Calculated properties

low-temperature orthorhombic La₂NiO₄ / r²SCAN+U shifted to the HSE06 gap / long-wavelength limit of the optical refractive index n∞: 2.13 / ε_inf: 4.56 / real part of the complex refractive index at 589 nm: 2.19 / long-wavelength Δn: 0.083 / optical anisotropy Δn (589 nm): 0.087 / Abbe number Vd: 31
AgSnCl₃ (P1, No. 1) / GGA-PBEsol / volume: 30.2 Å^3/atom
1T-TaSe₂ (P3̄m1, No. 164) / r²SCAN+rVV10 / F_vib including zero-point energy at 50 K: 28 meV/atom / F_vib including zero-point energy at 100 K: 24 meV/atom / F_vib including zero-point energy at 200 K: 4 meV/atom / F_vib including zero-point energy at 298 K: -28 meV/atom / F_vib including zero-point energy at 600 K: -168 meV/atom / F_vib including zero-point energy at 1000 K: -413 meV/atom
Rb2GeOSeS (C2/m) / r²SCAN+rVV10 / theoretical band gap: 2.95 eV
RbIrPbH₆ (P3m1, No. 156) / r²SCAN / lead 6p occupation number per atom: 1.7 / Pb 6p-band center vs. VBM (occupied states): -2.88 eV / hydrogen 1s occupation number per atom: 1.2 / H 1s-band center vs. VBM (occupied states): -3.19 eV
Zr₅N₂ (C2/c, No. 15), (201̄) facet, outermost layer a half-occupied layer of N, subsurface 2 Zr / r²SCAN / surface formation energy: 2.19 J m⁻²
Y₄Mg₃Cu₂ (C2/m, No. 12) / r²SCAN / main component Vzz of the EFG tensor at Cu: 4.36 ×10²¹ V/m² / ηQ(Cu): 0.10 / magnitude of the Cu quadrupole coupling constant: 23.2 MHz / max. NQR freq. (Cu): 11.6 MHz
RbK2P (Fm-3m) / BEEF-vdW (remark: without LO-TO splitting) / highest phonon wavenumber at q = 0 (without LO–TO splitting): 122 1/cm
Sr₂CaAu₄Ga₃ (P4̄m2, No. 115) / r²SCAN / average Sr Bader charge: 1.43 e / average Ca Bader charge: 1.34 e / average Au Bader charge: -1.16 e / average Ga Bader charge: 0.14 e
HfTa₂N (P4/nmm, No. 129) / PET-OMAD-S (machine-learned potential) / volume: 14.8 Å^3/atom
AgMnI₄ (I4̄, No. 82) / HSE / maximum magnitude of the atomic-sphere moment μ(Mn): 4.43 μ_B / maximum magnitude of the atomic-sphere moment μ(I): 0.11 μ_B
Hf₃Cu₄Si₂ (P6̄2m, No. 189), Hf 4f core electrons, reference: hafnium, in space group 194 / r²SCAN / binding energy relative to the Fermi level: 14.48 eV / BE shift: 0.28 eV / initial-state CLS: 0.20 eV / final-state relaxation component of ΔBE: 0.08 eV
CrMn₃Ni₁₂ (P4/mmm, No. 123) / r²SCAN / on-site magnetic moment m_Cr: 2.31 μ_B
CO (Pnma) / SevenNet-l3i5+D3(BJ) (machine-learned potential) (remark: doubtful: it relaxed to a cell whose proportions differ from the given one's by over 8%) / lowest q = 0 optical phonon frequency ν_opt (minus sign if imaginary): 68.96 1/cm
Heusler Pd2HfSn (Fm-3m) / r²SCAN (remark: has imaginary modes) / minimum phonon frequency (negative if imaginary): -24 1/cm / maximum phonon frequency: 168 1/cm
NiGaCrO₄ (Imma, No. 74) / r²SCAN+U / shear modulus μ: 89.1 GPa / Young modulus: 235 GPa / Poisson ratio: 0.32 / crystal density: 5.74 g/cm^3 / hydrostatic bulk modulus: 214 GPa / universal elastic anisotropy index: 0.15
BaIn(BO₃)F₂ (P6₃/m, No. 176) / r²SCAN / barium phonon band centre: 86 1/cm / indium phonon band centre: 170 1/cm / boron phonon band centre: 902 1/cm / oxygen phonon band centre: 497 1/cm / fluorine phonon band centre: 237 1/cm
a-GaLaO₃ on top of GaN / dielectric-dependent PBE0 (remark: a learned potential made the glass) / theoretical gate dielectric bandgap: 5.28 eV
MoFe₂B₄ (Immm, No. 71), -2% biaxial strain in the (001) plane / r²SCAN / net spin moment: 0.33 μ_B/atom
C₄H₁₆I₄N₂O₂Sn (P2₁/c, No. 14) / r²SCAN+rVV10 / formation energy per atom: -0.44 eV/atom
MgCdSe2 (R3m), electrons / HSE06+SOC / highest power factor normalised by the relaxation time at 300 K: 1.6 ×10¹⁰ W/(m K² s) / highest power factor normalised by the relaxation time at 600 K: 4.4 ×10¹⁰ W/(m K² s) / highest power factor normalised by the relaxation time at 900 K: 8.0 ×10¹⁰ W/(m K² s)
glassy ZTO (Sn:Zn = 77:23) / r²SCAN+rVV10 (remark: a learned potential made the glass) / volumetric mass density: 6.41 g/cm^3
KPbMnCl5 (C2/c) / r²SCAN+U+rVV10 / Curie–Weiss temperature: -3.8 K
lecontite (NH₄NaSO₄·2H₂O) / r²SCAN+rVV10 shifted to the HSE06 gap / direct absorption onset at α = 1 μm⁻¹: 8.00 eV / theoretical offset of the absorption onset above the band gap: 0.97 eV / direct absorption onset at α = 10 μm⁻¹: 9.05 eV / α at 589 nm (direct transitions only): 0.00 per μm / ideal PCE at 0.5 μm absorber thickness (direct transitions only): 0.0 %